Calculated properties

## Cl1 Cs1 I2 Pb1 (P4/mmm, No. 123)
r2SCAN+rVV10 results
field gradient Vzz (Cs): -0.22 ×10²¹ V/m²
field gradient's asymmetry (Cs): 0.00
quadrupole coupling size (Cs): 0.018 MHz
highest NQR line (Cs): 0.004 MHz
field gradient Vzz (Pb): 2.35 ×10²¹ V/m²
field gradient's asymmetry (Pb): 0.00

## Cr3Ge (chromium germanide) (Pm-3n, No. 223)
r2SCAN results
remark: With all its spins parallel, the crystal lies 74 meV per spin above this order in r2SCAN, which is far less than in the model. So its spins don't follow the model, and none of these values can be relied on
Curie Weiss temperature: -2920 K

## MgCu6Al6 intermetallic (Immm, No. 71)
r2SCAN results
interband ε2 (3 eV): 16
interband ε2 (5 eV): 5.6

## Gd6ZnSi2S14 (P3)
HSE06 results
calculated least direct gap: 3.01 eV

## LiPuF4 (I41/a)
r2SCAN results
nearest neighbours (Li–F): 1.90 Å
nearest neighbours (Pu–F): 2.37 Å

## rhombohedral BaTiO3 (11-20) on tetragonal CdZnTe2 (100) [zincblende (110)]
r2SCAN+rVV10 results
work of separation: 0.622 J/m²
shortest distance across: 1.92 Å
interface dipole: -0.555 eV

## Ir2SnSb (iridium tin antimonide) (Pmc2_1, No. 26)
r2SCAN results
absorption of a small sphere in water (400 to 700 nm): 13 μm²/μm³
absorption of a small sphere in water (700 to 1350 nm): 3.9 μm²/μm³

## ScCr2Pd9 (P4/mmm)
r2SCAN results
states at the Fermi level per eV per atom of its element (Sc 3d): 0.19
states at the Fermi level per eV per atom of its element (Cr 3d): 1.27
states at the Fermi level per eV per atom of its element (Pd 4d): 0.84

## KBeVSe3 (Cmcm)
r2SCAN shifted to the HSE06 gap results
calculated onset above band gap: 0.11 eV
onset of direct absorption at 10 per μm: 1.34 eV
direct absorption at 589 nm: 3.1 per μm
efficiency of an ideal solar cell 0.5 μm thick by direct absorption: 29.4 %

## B2 TiRu, substitutional Cu on the Ti site (Cu_Ti), 1 in 16
PBEsol+DMFT results
largest lasting moment of a d shell in the paramagnet: 0.070 μB
largest instantaneous moment of a d shell: 1.558 μB

## CaAuAs (calcium gold arsenide) (P6_3/mmc, No. 194), (10-13) face
r2SCAN+rVV10 results
work function: 3.11 eV

## SrMg2BiSb (strontium magnesium bismuth antimonide) (P3m1, No. 156)
r2SCAN and r2SCAN+rVV10 results
static dielectric constant: 14.5